When La2ScPt4Ge3 (P-4m2) is calculated with DFT-r2SCAN, the bandgap calculated with spin–orbit coupling (SOC) is 0.00 eV. When Hf2TiRh9 (P4/mmm) is calculated with DFT-r2SCAN, the bandgap calculated with spin–orbit coupling (SOC) is 0.00 eV. We ran DFT-HSE06 on a random alloy of CuIn0.233Rh0.767O2 (R-3m) and found that its bandgap calculated with spin–orbit coupling (SOC) is 2.47 eV and its calculated band gap bowing parameter is 2.02 eV. We ran DFT-r2SCAN on Sr2Cu4GaSn3 (P-4m2, tetragonal) and found that its bandgap calculated with spin–orbit coupling (SOC) is 0.00 eV. We ran DFT-r2SCAN on Y2CrPt4Ge3 (P-4m2) and found that its bandgap calculated with spin–orbit coupling (SOC) is 0.00 eV. When La3IrBiO (P2_1/m, monoclinic) is calculated with r2SCAN+rVV10, the bandgap calculated with spin–orbit coupling (SOC) is 0.00 eV. When WCoB (Pnma) is calculated with DFT-r2SCAN, the bandgap calculated with spin–orbit coupling (SOC) is 0.00 eV. We ran DFT-r2SCAN on Pd2NiSn (P4/mmm, tetragonal) and found that its bandgap calculated with spin–orbit coupling (SOC) is 0.00 eV.